Within SOGGA, AuSb [Cmcm] (remark: doubtful: it relaxed to a cell whose proportions differ from the given one's by over 8%) is found to have a density of states within about 0.2 eV of the Fermi energy of 0.411 states/eV per atom, a Fermi-surface average of vF of 8.614 10⁵ m/s, a ħω_p (directional average) of 6.856 eV and a ρ × λ (directional average) of 10.94 10⁻¹⁶ Ω m². BaPtSb2 [P2/m] was studied in MS2, where its density of states within about 0.2 eV of the Fermi energy equals 0.159 states/eV per atom and its Fermi-surface average of vF equals 5.498 10⁵ m/s. Within r²SCAN, VWB4 [Pmmm] (+1% uniaxial strain along [100]) is found to have a density of states within about 0.2 eV of the Fermi energy of 0.417 states/eV per atom, a strain energy Es of 1.372 meV atom⁻¹ and a uniaxial stress (+ tensile, − compressive) of 5.487 GPa. Sr₂Cr₂OSe₂F₂ [I4/mmm] (at 12 GPa) was studied in PBEsol+U, where its density of states within about 0.2 eV of the Fermi energy equals 0.151 states/eV per atom, its spin polarization ratio near the Fermi energy equals 100 % and its maximum spin magnetic moment on a single atom equals 3.794 Bohr magnetons. CuSnSb₂ [I4̄2d] (+1.5% biaxial strain in the (001) plane) was studied in r²SCAN, where its density of states within about 0.2 eV of the Fermi energy equals 0.499 states/eV per atom, its strain energy Es equals 1.651 meV atom⁻¹ and its mean biaxial stress (tension positive) equals 0.701 GPa. Within WC, Ni₂CuSn [I4/mmm] (+2% biaxial strain in the (001) plane, other dimensions held) is found to have a density of states within about 0.2 eV of the Fermi energy of 0.614 states/eV per atom and a Fermi-surface average of vF of 4.943 10⁵ m/s. Within GGA-PBEsol, T′-La2CuO4 [I4/mmm] (-0.75% biaxial strain in the (100) plane) is found to have a density of states within about 0.2 eV of the Fermi energy of 0.143 states/eV per atom, a strain energy Es of 1.001 meV atom⁻¹ and a mean biaxial stress (tension positive) of -1.571 GPa. SrCaLi2Sn2 [P-3m1] was studied in r²SCAN, where its density of states within about 0.2 eV of the Fermi energy equals 0.533 states/eV per atom, its Hill-averaged shear modulus GH equals 23.88 GPa, its VRH Young's modulus equals 57.49 GPa, its νH equals 0.204, its aggregate compressional wave velocity VP equals 4.071 km s⁻¹ and its shear sound speed (polycrystalline) equals 2.483 km s⁻¹. YCo₂SiSb [I4mm] was studied in WC, where its density of states within about 0.2 eV of the Fermi energy equals 0.602 states/eV per atom, its spin polarization ratio near the Fermi energy equals 24.92 % and its maximum spin magnetic moment on a single atom equals 0.573 Bohr magnetons. B20 NiSi [P2₁3] was studied in OFR2, where its density of states within about 0.2 eV of the Fermi energy equals 0.330 states/eV per atom. Within TM, WMo₃C₄ [Pmm2] is found to have a density of states within about 0.2 eV of the Fermi energy of 0.195 states/eV per atom. PdSnTe [F-43m] was studied in AM05, where its density of states within about 0.2 eV of the Fermi energy equals 0.224 states/eV per atom, its Fermi-surface average of vF equals 4.096 10⁵ m/s, its Hill-averaged shear modulus GH equals 24.22 GPa, its VRH Young's modulus equals 66.42 GPa, its c11 equals 131.5 GPa and its c12 equals 63.12 GPa. Within LDA, C54 TiGe₂ (-2% biaxial strain in the (100) plane) is found to have a density of states within about 0.2 eV of the Fermi energy of 0.324 states/eV per atom, a strain energy Es of 13.33 meV atom⁻¹ and a mean biaxial stress (tension positive) of -7.261 GPa. Within HSE, Ti₄PAsSb₂ [P2/m] is found to have a density of states within about 0.2 eV of the Fermi energy of 0.429 states/eV per atom. Within r²SCAN, Y₂Rh₂In [Immm] is found to have a density of states within about 0.2 eV of the Fermi energy of 0.582 states/eV per atom. Nb₂TaAl [P4/mmm] was studied in HSE, where its density of states within about 0.2 eV of the Fermi energy equals 0.419 states/eV per atom and its Fermi-surface average of vF equals 4.371 10⁵ m/s. Within AM05, Zr₂TiCu [P4/mmm] (+3% biaxial strain in the (100) plane) is found to have a density of states within about 0.2 eV of the Fermi energy of 0.863 states/eV per atom and a Fermi-surface average of vF of 2.664 10⁵ m/s. Within AM05, GeTe2 [P-3m1] is found to have a density of states within about 0.2 eV of the Fermi energy of 0.590 states/eV per atom. TiSnTe₄ [P3m1] (-1.5% biaxial strain in the (0001) plane) was studied in HSE, where its density of states within about 0.2 eV of the Fermi energy equals 0.266 states/eV per atom. V₃CP [Cmcm] (+1% biaxial strain in the (001) plane, other dimensions held) was studied in EV93, where its density of states within about 0.2 eV of the Fermi energy equals 0.755 states/eV per atom. Pd₆SiSb₂ [P6̄2m] was studied in MVS, where its density of states within about 0.2 eV of the Fermi energy equals 0.398 states/eV per atom. Within HISS, tetragonal YC₂ [I4/mmm] (-2% uniaxial strain along [110]) is found to have a density of states within about 0.2 eV of the Fermi energy of 0.214 states/eV per atom, a Fermi-surface average of vF of 10.78 10⁵ m/s, a strain energy Es of 3.926 meV atom⁻¹ and a uniaxial stress (+ tensile, − compressive) of -4.637 GPa. Within HSE12, CoPb [C2/m] is found to have a density of states within about 0.2 eV of the Fermi energy of 0.347 states/eV per atom. Within PBEsol+SOC, Fe₂ZnSi [P4/mmm] is found to have a density of states within about 0.2 eV of the Fermi energy of 0.894 states/eV per atom, a maximum spin magnetic moment on a single atom of 0.710 Bohr magnetons and a max. abs. orbital moment on a single atom of 0.032 Bohr magnetons. Within HSE, V₂Cu₃Pd₃ [Fmmm] is found to have a density of states within about 0.2 eV of the Fermi energy of 0.225 states/eV per atom, a spin polarization ratio near the Fermi energy of 51.87 %, a Hill-averaged shear modulus GH of 52.11 GPa, a VRH Young's modulus of 137.8 GPa, a maximum spin magnetic moment on a single atom of 2.392 Bohr magnetons and a νH of 0.322. CuCoNiSn₂ [P3m1] was studied in SG4, where its density of states within about 0.2 eV of the Fermi energy equals 0.555 states/eV per atom. V2Se3Te [R3m] (on the lattice of Mo2Se3Te) was studied in HSE, where its density of states within about 0.2 eV of the Fermi energy equals 0.115 states/eV per atom, its spin polarization ratio near the Fermi energy equals 17.79 % and its maximum spin magnetic moment on a single atom equals 1.445 Bohr magnetons. FeIr₇ [Fm3̄m] was studied in BEEF-vdW (remark: not the ground state; doubtful), where its density of states within about 0.2 eV of the Fermi energy equals 0.983 states/eV per atom. WRu₂Zn [Fm3̄m] (at 5 GPa) was studied in r²SCAN, where its density of states within about 0.2 eV of the Fermi energy equals 0.119 states/eV per atom. a (100)-oriented Ru₅Ir₄ surface [I4/mmm] (16.1 Å film) was studied in LDA, where its density of states within about 0.2 eV of the Fermi energy equals 1.124 states/eV per atom. Ni5ZnAl2 [Cmmm] was studied in rMS-RPBEl, where its density of states within about 0.2 eV of the Fermi energy equals 0.320 states/eV per atom. Within HSE, a (001) film of ZrAgAl (about 11 Å thick (on the ordered crystal's own axes)) is found to have a density of states within about 0.2 eV of the Fermi energy of 0.440 states/eV per atom.